Computed values

CaSi2H4I2 (#12) was studied in rev-vdW-DF2, where its total magnetization per formula unit equals 0.00 μB. Within DFT-PBEsol, BaTaCoO6 (P312) (remark: another spin order may be lower) is found to have a total magnetic moment of 2.00 μB/formula unit. Gd2CuO4 (I4/mmm) was studied in r²SCAN+D3(BJ) (remark: other calculations of this phase find no net moment), where its net moment equals 14.09 μB/formula unit. Within optB86b-vdW, Ca4GdO(BO3)3 (#8) is found to have a net moment of 7.00 μB/formula unit. NaSn2P2 (#166) was studied in r²SCAN+rVV10, where its magnetic moment per formula unit equals 0.00 μB. PbZrO4 (#13) was studied in DFT-r2SCAN, where its magnetic moment equals 0.00 μB per formula unit. CoRhNiAl3 (#99) was studied in DFT (LDA), where its total magnetization per formula unit equals 0.25 μB. Within DFT-PBEsol, FePd (#166) is found to have a net moment of 3.19 μB/formula unit.